First-principles data

Sn2O(SO4) (P-42_1c), substitutional manganese impurity at the tin site (MnSn), site 8e at 0.01 0.16 0.13
functional: HSE06
(+/3+) charge transition level above the VBM: 0.11 eV
(+/3+) charge transition level below the CBM: 4.49 eV
(0/+) charge transition level above the VBM: 0.89 eV
donor ionization energy (0/+): 3.71 eV
(3-/0) charge transition level above the VBM: 3.80 eV
(3-/0) charge transition level below the CBM: 0.79 eV

Ni3OF5 (Pmn2_1)
functional: r2SCAN+U
paramagnetic Curie temperature θp: 107 K

MgTeO4 (P2/c), (010) face, terminated by 2 O over Mg
functional: r2SCAN
E_surf: 0.95 J/m2

Na2BeGeTe4 (I-4)
functional: r2SCAN+rVV10
calculated energy band gap: 1.12 eV